DFT results

ordered Ta2.5Nb0.5C2 [C2/m, No. 12] by r²SCAN -> cell volume 257.4 Å³, number of atoms in the cell 20, volume per atom 12.87 Å³
orthorhombic GeS [Pnma, No. 62] by rev-vdW-DF2 -> volume of the conventional unit cell 167.4 Å³, number of atoms in the cell 8, volume per atom 20.92 Å³
LaYbH2O4 [Pm] by GGA-PBEsol -> volume of the unit cell (Z = 1) 91.94 Å³
Nb4Mo2Co7 [R3m] by MACE-MPA-0 (machine-learned potential) -> cell volume V (hexagonal axes) 525.2 Å³, number of formula units Z 3
MgZn4O5 [R-3m] by SevenNet-0 (machine-learned potential) -> cell volume V (hexagonal axes) 302.2 Å³, number of formula units Z 3, volume per atom 10.07 Å³
Ti2CN [Pmmn, No. 59] by GFN1-xTB (tight binding) -> volume of the unit cell (Z = 2) 76.21 Å³
Li11MgFe12Se12S12 [P1, No. 1] by r2SCAN+rVV10 -> volume of the conventional unit cell (48 atoms) 1020 Å³
CaCl2 [Fm-3m, No. 225] by GGA-PBEsol -> unit cell volume (12 atoms) 291.5 Å³, volume per atom 24.29 Å³
MgZnO2 [P3m1, No. 156] by r2SCAN+D4 -> unit cell volume 46.91 Å³, number of formula units Z 1
La3GaO [Pm-3m, No. 221] by r²SCAN -> unit-cell volume (Z = 1) 125.5 Å³, volume per atom 25.10 Å³
NbSiC2 [P3m1, No. 156] by r²SCAN -> cell volume V 49.31 Å³, number of formula units Z 1
Ti4AuZn3 [P4/mmm] by r2SCAN+SOC -> unit cell volume 124.6 Å³, number of formula units Z 1